Simulation summary

formula  symmetry  theory  SO split-off energy [eV]  valence-band spin splitting [meV]  coefficient α of the SOC-induced valence-band spin splitting [eV Å]  spin-orbit-induced spin splitting in the conduction band [meV]  conduction band spin splitting parameter α_c [eV Å]
Hg2SnSiP4  I-4  r2SCAN with spin–orbit coupling  0.094  0.00  0.11  0.00  0.13
potassium hexabromopalladate(IV)  Fm-3m  r2SCAN with spin–orbit coupling  0.28  0.00  0.00  0.00  0.00